## Li3Rh2PuS6 (lithium rhodium plutonium sulfide) (space group C2/m, #12)
hybrid DFT (HSE06) results
computed smallest direct gap: 1.80 eV

## CaAu2F8 (calcium gold fluoride) (space group I422, #97), negative charge carriers (e⁻)
r2SCAN with spin–orbit coupling results
thermopower at 600 K for a doping level of 1e+18 cm⁻³: -781 uV/K
thermopower at 600 K for a doping level of 1e+19 cm⁻³: -583 uV/K
thermopower at 600 K for a doping level of 1e+20 cm⁻³: -385 uV/K
thermopower at 600 K for a doping level of 1e+21 cm⁻³: -193 uV/K

## C7H8KNO3 (space group P2_1/c, #14)
r2SCAN+rVV10 results
Vzz at the K nucleus: 1.65 ×10²¹ V/m²
EFG asymmetry parameter η at the K site: 0.53
size of the K NMR quadrupolar coupling CQ: 2.41 MHz
highest ν_NQR(K): 1.26 MHz
Vzz at the N nucleus: -7.87 ×10²¹ V/m²
EFG asymmetry parameter η at the N site: 0.31

## Cu2InGaS4 (copper indium gallium sulfide) (space group I-4, #82), H at an interstitial site
r2SCAN with HSE06 band edges results
luminescence band width at 300 K for capture of a hole by the defect with charge -1: 0.35 eV